Crystal & Symmetry & Case & Method & Remark & Result & experiment \\
\hline
SrGeNb$_2$O$_8$ & C2/m, monoclinic & (001) in-plane biaxial strain of -1% & PBEsol & - & lowest q = 0 optical phonon frequency ν$_{opt}$ (minus sign if imaginary) 55.12 1/cm & - \\
Na$_3$NpO$_4$(OH)$_2$ & Fdd2, orthorhombic & - & r²SCAN with spin–orbit coupling & The undoped crystal's own electrons and holes change the coefficient by 10 μV/K or more up to 10¹⁸ per cm³ at 900 K, and the second set's often at heavier doping and lower temperature too. Those values hang on the gap, and on giving electrons and holes the same relaxation time. r2SCAN usually makes a gap too narrow. HSE06 gives these bands a gap of 3.14 eV; The holes are so heavy that they may hop rather than move in bands, which the calculation assumes & electrical conductivity per relaxation time σ/τ of the undoped material at 900 K 0.00093 ×10¹⁸ per Ω m s & - \\
La$_2$PdAgAs$_2$O$_2$ & P$\bar{4}$m2, tetragonal & - & r2SCAN & - & colour parameter L* 60; a* -4; b* (CIELAB color) -8; chroma (C*$_{ab}$) 9 & - \\
Lu$_3$TaO$_7$ & C222$_1$, orthorhombic & - & SevenNet-l3i5 (machine-learned potential) & - & lowest q = 0 optical phonon frequency ν$_{opt}$ (minus sign if imaginary) 58.11 1/cm & - \\
Mg$_3$Ni$_4$O$_8$ & R$\bar{3}$m, rhombohedral & temperature: 300 & Boltzmann equation in r²SCAN+U & without scattering by spins & isotropically averaged lattice contribution to the thermal conductivity at 300 K (DFT+U, r2SCAN functional) 14.5 W/(m·K); lattice thermal conductivity along the least conductive direction at 300 K (BTE, r2SCAN+U) 14.11 W/(m·K); ratio of maximum to minimum directional lattice thermal conductivity at 300 K from the Boltzmann transport equation with r2SCAN+U 1.04 & - \\
WMo & Fd$\bar{3}$m, cubic & - & r2SCAN & - & 1D u$_{rms}$(W) at 298 K 0.048 Å; 1D u$_{rms}$(Mo) at 298 K 0.050 Å & - \\
Al$_4$As$_3$Sb & I$\bar{4}$2m, tetragonal & sulfur at the arsenic position (site 1 of 2), site fraction 1/15 & r2SCAN & - & ΔE$_{sub}$ 0.55 eV & - \\
YSc$_3$O$_6$ & Ia$\bar{3}$, cubic & yttrium-site vacancy, under the most favorable growth conditions for the defect & r²SCAN with HSE06 band edges & - & formation energy with the Fermi level at midgap 2.25 eV & - \\
Nb$_2$CoNi$_3$ & P6$_3$/mmc, hexagonal & - & r2SCAN & - & μ$_{0M}$ 0.45 T; spin polarization ratio at the Fermi level 23 % & - \\
Cs4Pb3F10 & I4/mmm & - & r2SCAN & - & volumetric mass density 5.59 g/cm^3; E$_{compound}$ − E$_{competing}$ phases 8 meV/atom; cohesive energy (E$_{coh}$) 3.87 eV atom⁻¹ & - \\
Cu2MgSnS4 & P-42m & - & perturbation theory (r²SCAN) & - & electronic dielectric constant supplied to AMSET 8.4 & - \\
NaBi$_2$IrO$_6$ & P2$_1$/c, monoclinic & - & r²SCAN shifted to the HSE06 gap & - & n (λ = 589 nm, E at 61° to a) 2.17; refractive index at 589 nm for light polarized along b 2.11; refractive index at 589 nm at 26° to the c axis 2.52 & - \\
Th2Al3Si & P6/mmm & - & r2SCAN & - & bulk modulus B 97 GPa & - \\
HgZnTe2 & P2 & - & HSE06 & - & calculated largest gap near E$_F$ 0.951 eV; calculated energy gap between occupied and unoccupied states 0.951 eV & - \\
rock-salt AgBr & Fm$\bar{3}$m, cubic & - & r²SCAN0 & - & modulus of elasticity in shear (isotropic) 10.6 GPa; E (polycrystalline average) 29.5 GPa; isotropic Poisson's ratio 0.387; single-crystal elastic constant C11 63.9 GPa; single-crystal elastic constant C12 33.4 GPa; single-crystal elastic constant C13 33.4 GPa & shear modulus = 9 GPa (rocksalt), Young's modulus = 24.7 GPa, Poisson's ratio = 0.401 (isotropic-solid value), C11 = 56.3 GPa (cubic, single crystal, 298 K), C12 = 32.8 GPa (rock salt, single crystal) \\
CoIr$_2$ & I4/mmm, tetragonal & - & r2SCAN & - & avg. Bader charge (Co) 0.46 e; avg. Bader charge (Ir) -0.23 e & - \\
Ra$_2$PtCmO$_6$ & Fm$\bar{3}$m, cubic & - & r2SCAN & - & R at λ = 450 nm 23 %; R at λ = 550 nm 15 %; R at λ = 633 nm 12 %; R at λ = 650 nm 11 % & - \\
Zr$_2$CuN & Cmcm, orthorhombic & - & r2SCAN & - & colour parameter L* 77; a* 0.00; b* (CIELAB color) 7; chroma (C*$_{ab}$) 7 & - \\
baghdadite (Ca$_3$ZrSi$_2$O$_9$) & - & - & B3LYP & - & formation energy from the elements -3.42 eV atom⁻¹ & - \\
Ni$_4$SnSb$_{12}$ & Im$\bar{3}$, cubic & - & r2SCAN & - & bulk modulus B 80 GPa & - \\
Ca$_2$SnBi$_4$ & I4/mmm, tetragonal & - & r²SCAN+rVV10 & - & Fermi-level density of states g(E$_F$) in the presence of SOC 0.45 per eV per atom & - \\
spinel HgIn$_2$S$_4$ & - & - & rev-vdW-DF2 & - & formation energy from the elements -0.50 eV atom⁻¹ & - \\
Co$_{0.5}$Mn$_{0.5}$B & Pnma, orthorhombic & randomly substituted solid solution & r2SCAN & - & volume 8.0 A^3/atom & - \\
B-terminated Ta$_2$B(001)–Ce(001) interface & - & - & r²SCAN+rVV10 & - & separation work 3.27 J/m^2; metal–substrate work of adhesion W$_a$ (not exceeding 2σ_metal) 2.92 J/m^2; contact angle 0 degrees; interface spacing 1.87 Å & - \\